Computed values

Q: What does r2SCAN give for CaPd₃H (No. 221)?
A: The unit cell volume (5 atoms) is 70.30 Å³.

Q: What does r2SCAN give for SrPd₄Ge (No. 12)?
A: The unit cell volume (24 atoms) is 456.2 Å³ and the volume per atom is 19.01 Å³.

Q: What does r2SCAN give for avogadrite (KBF4) (Pnma)?
A: The unit cell volume is 322.1 Å³ and the number of formula units Z is 4.

Task: estimate the PBEsol result for GeSiN2O (P21).
Answer: unit cell volume (Z = 2) 130.0 Å³

Task: estimate the r2SCAN+rVV10 result for C₄H₃₂Ca₃O₂₆P₂ (No. 2).
Answer: unit cell volume 576.9 Å³ and number of atoms in the cell 67

Q: What does GFN1-xTB (tight binding) give for B₄AlNP₄ (No. 160)?
A: The unit cell volume (hexagonal axes, 30 atoms) is 361.4 Å³.

Q: What does r2SCANh give for Rb₅Li₆B₁₁O₂₂ (No. 5)?
A: The unit cell volume is 1082 Å³ and the number of atoms in the cell is 88.

Q: What does r2SCAN+rVV10 give for PtSnS₄ (No. 13)?
A: The unit cell volume (Z = 2) is 257.5 Å³ and the volume per atom is 21.46 Å³.

Task: estimate the PBEsol result for rock-salt lead monoselenide (No. 225).
Answer: unit cell volume 237.6 Å³ and number of formula units Z 4

Q: What does PBEsol give for CrSe (P63mc)?
A: The unit cell volume is 93.33 Å³ and the number of formula units Z is 2.

Task: estimate the r2SCAN result for Sc₃Si₂ (No. 127).
Answer: unit cell volume (10 atoms) 193.8 Å³

Task: estimate the LDA result for TiTa₄ (No. 166).
Answer: unit cell volume (hexagonal axes, 15 atoms) 255.3 Å³